| Crystal | Space group | Theory | Result |
|---|---|---|---|
| Pu2Au3Al4Si2 | #65 | DFT-r2SCAN | magnitude of the Pu spin magnetic moment with spin-orbit coupling 4.76 Bohr magnetons |
| RbPb2CeCl8 | #10 | r2SCAN+U | magnitude of the Ce spin magnetic moment with spin-orbit coupling 0.98 Bohr magnetons; total spin moment M_spin with spin–orbit coupling (SOC) 0.99 μB per formula unit |
| Hf5MnRu4 | #123 | DFT-r2SCAN | magnitude of the Mn spin magnetic moment with spin-orbit coupling 0.22 Bohr magnetons; total spin moment M_spin with spin–orbit coupling (SOC) 0.12 μB per formula unit |
| Cs2URu3O12 | #166 | DFT-r2SCAN | magnitude of the Ru spin magnetic moment with spin-orbit coupling 1.09 Bohr magnetons |
| K2NpO2Cl4 | C2/m | r2SCAN+U | magnitude of the Np spin magnetic moment with spin-orbit coupling 0.74 Bohr magnetons; total spin moment M_spin with spin–orbit coupling (SOC) 0.92 μB per formula unit |
| CeAgPa2O8 | #22 | DFT-r2SCAN | magnitude of the Ag spin magnetic moment with spin-orbit coupling 0.43 Bohr magnetons |
| Li2LaNpO2Se2 | P4mm | DFT-r2SCAN | magnitude of the Np spin magnetic moment with spin-orbit coupling 3.18 Bohr magnetons |
| TiCuAu | #107 | DFT-r2SCAN | magnitude of the Ti spin magnetic moment with spin-orbit coupling 0.56 Bohr magnetons |
| Pd2VTe6 | #58 | r2SCAN+rVV10 | magnitude of the V spin magnetic moment with spin-orbit coupling 1.95 Bohr magnetons |
| Ba2ZnTaO6 | #225 | DFT-r2SCAN | magnitude of the O spin magnetic moment with spin-orbit coupling 0.00 Bohr magnetons; total spin moment M_spin with spin–orbit coupling (SOC) 0.00 μB per formula unit |
| Tl2AgMnCl6 | I4/m | r2SCAN+U+rVV10 | magnitude of the Ag spin magnetic moment with spin-orbit coupling 0.22 Bohr magnetons; magnitude of the Mn spin magnetic moment with spin-orbit coupling 4.13 Bohr magnetons; total spin moment M_spin with spin–orbit coupling (SOC) 4.00 μB per formula unit |
| FrBa2Cr2F11 | #139 | r2SCAN+U | magnitude of the Cr spin magnetic moment with spin-orbit coupling 2.39 Bohr magnetons |
| Fr2MnBr5 | #107 | r2SCAN+U+rVV10 | magnitude of the Mn spin magnetic moment with spin-orbit coupling 3.98 Bohr magnetons; total spin moment M_spin with spin–orbit coupling (SOC) 4.01 μB per formula unit |
| Li2SrNpSe4 | #10 | DFT-r2SCAN | magnitude of the Np spin magnetic moment with spin-orbit coupling 2.91 Bohr magnetons |
| Sr2NiRh4Sb3 | #115 | DFT-r2SCAN | magnitude of the Ni spin magnetic moment with spin-orbit coupling 0.77 Bohr magnetons; total spin moment M_spin with spin–orbit coupling (SOC) 0.91 μB per formula unit |
| CePaTe4 | Imm2 | r2SCAN+rVV10 | magnitude of the Ce spin magnetic moment with spin-orbit coupling 1.03 Bohr magnetons; magnitude of the Pa spin magnetic moment with spin-orbit coupling 0.78 Bohr magnetons; total spin moment M_spin with spin–orbit coupling (SOC) 1.99 μB per formula unit |